At the r2SCAN meta-GGA level, CrOs₂Be (Fm3̄m, #225) shows a volume of 12.0 Å³ per atom.
At the GGA-PBEsol level, cadmoselite (cadmium selenide) (at 2 GPa) (remark: without LO-TO splitting) shows a highest zone-center phonon of 196 cm⁻¹.